Computed values

NbTaAs2P2 (P-1)
functional: DFT-HSE06
alloy formation enthalpy from the C2/m parent compounds NbAsP and TaAsP: -0.744 meV atom⁻¹